* Pd2RhZn3Zr3 (P-62m): DFT (r2SCAN) Zr 4d PDOS at EF (states/eV/Zr atom) 1.12, Rh 4d PDOS at EF (states/eV/Rh atom) 0.39, Pd 4d PDOS at EF (states/eV/Pd atom) 0.15, Zn 3d PDOS at EF (states/eV/Zn atom) 0.011
* FeMo2W (Cmm2): DFT (r2SCAN) number of 5d electrons per tungsten atom in filled states 5.0, band center ε_5d − EF of occupied W states -3.05 eV, number of 4d electrons per molybdenum atom in filled states 5.2, band center ε_4d − EF of occupied Mo states -2.94 eV, number of 3d electrons per iron atom in filled states 6.6, band center ε_3d − EF of occupied Fe states -2.80 eV